Simulation summary

| Formula | Symmetry | Method | Result |
|---|---|---|---|
| Ti6AlSiC4 | No. 187 | optB88-vdW | cell volume V (12 atoms) 149.0 Å³ |
| antifluorite copper(I) telluride | - | DFT (PBE) | unit-cell volume (Z = 4) 235.7 Å³ |
| Ga3AlSbAs3 | No. 25 | DFT (PBEsol) | conventional cell volume 193.2 Å³; number of atoms in the cell 8 |
| V5B6 | No. 65 | DFT (PBEsol) | cell volume (Z = 2) 187.4 Å³; volume per atom 8.520 Å³ |
| BaAgCu2 | No. 166 | vdW-DF-C09 | conventional cell volume (hexagonal axes, Z = 3) 272.3 Å³; volume per atom 22.69 Å³ |
| Si3GeO8 | P-4 | DFT (r2SCAN) | conventional cell volume 180.2 Å³; number of atoms in the cell 12 |
| AlGa2As3 | No. 8 | DFT (r2SCAN) | volume of the conventional unit cell 273.6 Å³; number of atoms in the cell 12 |
| BaSr2Ag | Pnma | DFT (r2SCAN) | volume of the unit cell (Z = 4) 728.3 Å³ |
| InGa3P2Sb2 | No. 8 | MACE-MPA-0 (machine-learned potential) | conventional cell volume (16 atoms) 427.7 Å³; volume per atom 26.73 Å³ |
| Ni6Au3Zn2Cu | C2/m | DFT (PBEsol) | cell volume V (24 atoms) 300.7 Å³; volume per atom 12.53 Å³ |
| Ta2V2Si4As3P | I4mm | DFT (r2SCAN) | cell volume V 358.5 Å³; number of atoms in the cell 24 |
| MgInAl10 | No. 12 | DFT (PBE) | unit cell volume (Z = 2) 427.3 Å³ |